Computed values

At the HSE06 + SOC level, In0.125Al0.875N/GaN on Al0.25Ga0.75N(10−10) shows a conduction band offset (second layer relative to the first layer) of -0.496 eV, a computed band gap Eg of the first layer of 4.286 eV and a computed band gap Eg of the second layer of 3.310 eV.
At the a dielectric-dependent hybrid + SOC level, the β-Al0.25In0.25Ga1.5O3–β-In0.5Al0.5GaO3 heterointerface, (001) orientation, at the in-plane lattice constant of β-Al0.25In0.25Ga1.5O3 shows a conduction band offset (second layer relative to the first layer) of -0.000641 eV, a computed band gap Eg of the first layer of 4.93 eV and a computed band gap Eg of the second layer of 4.76 eV.
According to HSE06 + SOC, the Sn0.125Si0.875–Si heterointerface, (001) orientation, at the in-plane lattice constant of Si0.25Ge0.75 has a conduction band offset (second layer relative to the first layer) of -0.284 eV, a valence band offset (first layer relative to the second layer) of 0.143 eV, a computed band gap Eg of the first layer of 0.768 eV and a computed band gap Eg of the second layer of 0.627 eV.
At the HSE06 + SOC level, the Al0.0625Ga0.9375As0.125Sb0.875–Al0.5625Ga0.4375As0.3125Sb0.6875 heterointerface, (001) orientation, at the in-plane lattice constant of InP0.8125Sb0.1875 shows a conduction band offset (second layer relative to the first layer) of 0.354 eV, a valence band offset (first layer relative to the second layer) of 0.345 eV, a computed band gap Eg of the first layer of 0.663 eV and a computed band gap Eg of the second layer of 1.363 eV.
According to HSE06 + SOC, the Al0.8125Ga0.1875As0.25P0.75–Al0.9375In0.0625P heterointerface, (001) orientation, at the in-plane lattice constant of Al0.9375In0.0625P has a conduction band offset (second layer relative to the first layer) of -0.109 eV, a valence band offset (first layer relative to the second layer) of 0.252 eV, a computed band gap Eg of the first layer of 2.086 eV and a computed band gap Eg of the second layer of 2.228 eV.
At the HSE06 + SOC level, the In0.5625Al0.4375As0.25P0.75–GaAs heterointerface, (001) orientation, at the in-plane lattice constant of GaAs shows a conduction band offset (second layer relative to the first layer) of -0.240 eV, a valence band offset (first layer relative to the second layer) of -0.505 eV, a computed band gap Eg of the first layer of 2.049 eV and a computed band gap Eg of the second layer of 1.304 eV.
At the a dielectric-dependent hybrid + SOC level, the KNbO3–KTaO3 heterointerface, (001) orientation, at the in-plane lattice constant of KNbO3 (remark: this method failed a lab check: barrier for electrons) shows a conduction band offset (second layer relative to the first layer) of 0.661 eV.
At the HSE06 + SOC level, the GaAs0.1875P0.75Sb0.0625–Ga0.75In0.25As heterointerface, (001) orientation, at the in-plane lattice constant of GaAs shows a conduction band offset (second layer relative to the first layer) of -0.415 eV, a valence band offset (first layer relative to the second layer) of -0.216 eV, a computed band gap Eg of the first layer of 1.580 eV and a computed band gap Eg of the second layer of 0.950 eV.